When nitrogen diffusing interstitially in Ir is calculated with r2SCAN, the migration barrier in all three dimensions is 2.29 eV. When titanium diffusing interstitially in bixbyite Y₂O₃ (Ia-3, No. 206) (charge state +2, unpaired electrons: 2) is calculated with r2SCAN, the migration barrier in all three dimensions is 2.01 eV. We ran HSE06 on carbon diffusing interstitially in InP (charge state 0, unpaired electrons: 2) (remark: If the spin changes on the way, to 0 unpaired electrons, the barrier in r2SCAN could be as low as 1.05 eV; If the spin changes on the way, to 0 unpaired electrons, the barrier in HSE06 could be as low as 1.12 eV) and found that its migration energy for three-dimensional diffusion is 1.32 eV. We ran r2SCAN on Be migration by the interstitial mechanism in GaAs (F-43m) (zinc-blende, charge +2) and found that its migration barrier in all three dimensions is 0.73 eV. When iron diffusing interstitially in bixbyite In₂O₃ (charge state +3, unpaired electrons: 5) is calculated with RPA+ on r2SCAN's orbitals (remark: this method missed its lab check), the migration energy for three-dimensional diffusion is 1.17 eV. When F migration by the vacancy mechanism in Ba5Sb3F (I4/mcm) (charge: -1, path: the easiest) is calculated with r2SCAN+rVV10 on a learned potential's paths, the barrier height for migration is 2.11 eV. We ran CCSD(T) embedded in RPA+ on zinc diffusing interstitially in β-Ga₂O₃ (charge state +2) (remark: this method missed its lab check) and found that its migration energy along the [0 1 0] direction is 0.68 eV. We ran HSE06 on sodium diffusing interstitially in polar orthorhombic HfO₂ (Pca2₁, No. 29) (charge state +1) (remark: 2 of the search's elastic bands or relaxations gave no result, which could hide a lower path) and found that its migration energy along [0 0 1] is 2.11 eV.